Crystal; Space group; System; Functional; Cleaving energy [J/m^2]
Ga2SeS; P3m1; sheet, 1 layer; PBE+D3(BJ); 0.29
gamma-GaSe; R3m; sheet, 1 layer; rVV10; 0.31
Ge2P2Te; P-3m1; isolated sheet, thickness of 2 layers; PBE+D3(BJ); 0.66
1T-hafnium(IV) sulfide; P-3m1; isolated sheet, thickness of 5 layers; PBE+D3(BJ); 0.43